{"compound": "Mn3C2", "space_group": "R-3c", "system": "interstitial N", "method": "DFT-r2SCAN", "change of the cell's net moment with one N atom added [μB]": -3.18}